{"formula": "molybdenum ditelluride/MoSeTe van der Waals heterostructure", "xc": "r2SCAN+rVV10 with HSE06 band edges", "remark": "this method failed a lab check: barrier for holes", "valence band discontinuity ΔEv (positive if higher in the bottom layer) [eV]": 0.052}